Computed values

When Ca1 Ga2 Ir1 Ru1 (P4/nmm, tetragonal) is calculated with r²SCAN, the saturation magnetic polarisation J$_{s}$ is 0.13 T and the spin polarization at the Fermi level is -13 %.
When Cu1 Fe2 Rh3 (P4/mmm, tetragonal) is calculated with r²SCAN, the saturation magnetic polarisation J$_{s}$ is 1.39 T and the spin polarization at the Fermi level is -49 %.